compound, space group, system, theory, remark, result
monoclinic HfO2, P21/c, La on Hf's site next to Y on Hf's site, DFT-HSE06, the host may rearrange around La_Hf–Y_Hf(0), transition level ε(0/2-) measured from the VBM 1.16 eV; transition level ε(0/2-) measured down from the CBM 4.53 eV
MgY2Se4 spinel, -, Fe-on-Mg substitution (Fe_Mg), DFT-HSE06, -, transition level ε(1+/0) measured from the VBM 0.40 eV; transition level ε(1+/0) measured down from the CBM 1.77 eV
silver orthosilicate, P42/n, P-on-Si substitution (P_Si), r2SCAN with HSE06 band edges, further charges may be stable, transition level ε(1+/0) measured from the VBM 1.71 eV; transition level ε(1+/0) measured down from the CBM 0.14 eV
beta-NaFeO2-type zinc germanium nitride, -, native Ge interstitial (Ge_i), DFT-HSE06, -, transition level ε(2+/1+) measured from the VBM 2.43 eV; transition level ε(2+/1+) measured down from the CBM 0.82 eV; transition level ε(1+/0) measured from the VBM 2.60 eV; transition level ε(1+/0) measured down from the CBM 0.65 eV
4H-silicon carbide, -, C-O pair (C_Si–O_i), DFT-HSE06, C_Si–O_i(+1) can rearrange into a lower defect; C_Si–O_i can rearrange into a lower defect, transition level ε(1+/0) measured from the VBM 1.02 eV; transition level ε(1+/0) measured down from the CBM 2.12 eV
LuSeO3F, P21/m, "Cl-on-O substitution (Cl_O), crystallographic site 2e, x/a = 0.08, y/b = 0.25, z/c = 0.47", r2SCAN with HSE06 band edges, -, transition level ε(1+/0) measured from the VBM 2.23 eV; transition level ε(1+/0) measured down from the CBM 3.18 eV; transition level ε(0/1-) measured from the VBM 3.21 eV; transition level ε(0/1-) measured down from the CBM 2.20 eV
InZn2AgTe4, I-42m, N-on-Te substitution (N_Te), r2SCAN+rVV10 with HSE06 band edges, -, transition level ε(0/1-) measured from the VBM 0.05 eV; transition level ε(0/1-) measured down from the CBM 1.48 eV
amorphous Si4N2O5, -, "Y-on-Si substitution (Y_Si), mean across sites", DFT-r2SCAN, the same calculation in HSE06 failed its lab check in oxides; a learned potential made the glass, transition level ε(0/1-) measured from the VBM 0.89 eV